DFT results

Formula & Symmetry & Functional & DOS at E_F [per eV per atom] \\
\hline
CoZrHf2 & Pnma, #62 & r2SCAN & 1.24 \\
Pt5Ni6Co & Immm, #71 & r2SCAN & 1.18 \\
Al5Cu & P4/mmm, #123 & r2SCAN & 0.35 \\
Zn2Au4Sr3 & C2/m, #12 & r2SCAN & 0.46 \\
Ni4LaSi4 & I4/m, #87 & r2SCAN & 0.40 \\
Mn2Sc2C3 & C2/m, #12 & r2SCAN & 0.34 \\
BiAg5Sc6 & Immm, #71 & r2SCAN & 0.77 \\
NiYB4 & I4/mmm, #139 & r2SCAN & 0.28 \\
AlZn6Ag5 & C2/m, #12 & r2SCAN & 0.25 \\
Zn3Ga12Al & P-1 & r2SCAN & 0.30 \\
Al2ZnSr & Cmcm, #63 & r2SCAN & 0.30 \\
Y8SbAs3Te4 & R-3m, #166 & r2SCAN+rVV10 & 0.38 \\